orthorhombic AlNaS₃Zn (space group Pmn2₁) by DFT-r2SCAN -> maximum thickness-extensional electromechanical coupling k_t² 4.1 %, d_33,max 8.7 pC/N, maximum longitudinal piezoelectric stress coefficient 0.48 C/m², max. clamped-film piezoelectric constant e31,f 0.41 C/m², maximum piezoelectric voltage constant g_33 116.4 mV m/N, largest ratio of the squared effective piezoelectric coefficient e31,f to the absolute permittivity 2.4 GPa